First-principles data

BaTm2O4 (#62) / DFT (r2SCAN) / Fröhlich α (electrons): 2.28 / polaronic binding energy of a conduction electron: 151 meV / polaronic electron mass: 1.0 m0 / hole Fröhlich coupling constant: 4.38 / Eb (hole polaron): 302 meV / average LO phonon energy: 65 meV